Calculated properties

## Hf₃CrN₄ (R3̄m)
rMS-RPBEl results
remark: another spin order may be lower
net magnetic moment: 1.95 μB/formula unit

## Sb₂TeSe (P3m1)
r²SCAN+rVV10 results
total magnetic moment per formula unit: 0.00 μB

## CaZn₂N₂ (P3̄m1)
r2SCAN meta-GGA results
magnetic moment: 0.00 μB per formula unit

## Rb₂(N₃)Br (P4/mbm)
r²SCAN+rVV10 results
total magnetic moment: 0.00 μB/formula unit

## Rb₂MoWCl₁₂ (R3̄m)
HSE06 hybrid DFT results
remark: another spin order may be lower
magnetic moment: 2.00 μB/formula unit

## Mn₂InTiTe₅ (P4/mmm)
r²SCAN+rVV10 results
magnetic moment: 0.00 μB per formula unit

## Zr₃O₂ (R3̄c)
r2SCAN meta-GGA results
total magnetic moment per formula unit: 0.00 μB

## MnBO₃ (C2/c)
r²SCAN+U results
total spin moment per formula unit: 4.0 μB

## Sr₂SnS₄ (Ama2)
DFT (PBE) results
total magnetic moment: 0.00 μB per formula unit

## SrBiF₅ (P6₃/mmc)
DFT (PBE) results
total magnetic moment per formula unit: 0.00 μB

## Sn₇CuO₈ (Cm)
rev-vdW-DF2 results
remark: another spin order may be lower
magnetic moment per formula unit: 0.92 μB

## B-Ta₂O₅
r2SCAN meta-GGA results
total spin moment per formula unit: 0.00 μB

## ScSiH (Cmcm)
r2SCAN meta-GGA results
magnetic moment: 0.00 μB per formula unit

## KNaCl₂ (I4₁/amd)
r²SCAN+rVV10 results
magnetic moment per formula unit: 0.00 μB

## MgZn₃O₄ (Pmn2₁)
HSE06 hybrid DFT results
magnetic moment: 0.00 μB per formula unit

## BaNiTe₂O₈ (R3̄)
DFT (PBEsol) results
remark: another spin order may be lower
total magnetic moment: 2.00 μB/formula unit

## KAsTeS (Cc)
r²SCAN+rVV10 results
magnetic moment per formula unit: 0.00 μB

## MoN (Cmc2₁)
r2SCAN meta-GGA results
net magnetisation: 0.00 μB per formula unit

## Y₃Co₃Ga₈ (Immm)
r2SCAN meta-GGA results
magnetic moment: 0.00 μB/formula unit

## Tc2MnBe16 (R3m)
r2SCAN meta-GGA results
magnetic moment: 0.00 μB/formula unit

## CaV2O5 (Pmmn)
DFT (PBEsol) results
total magnetic moment per formula unit: 0.00 Bohr magnetons

## orthorhombic LuFeO₃
r²SCAN+D3 results
remark: in its own antiferromagnetic order
net magnetisation: 0.00 μB per formula unit

## BaNi₉Sb₅ (P6₃/mmc)
DFT (PBE) results
total magnetic moment: 0.00 μB/formula unit

## NiB12H12 (C2/c)
r²SCAN+rVV10 results
magnetic moment: 2.0 μB/formula unit